Simulation summary

| formula | space group | method | K_0 [GPa] |
|---|---|---|---|
| Ti₆N | P-31m | PET-MAD-S 1.6 (machine-learned potential) | 124 |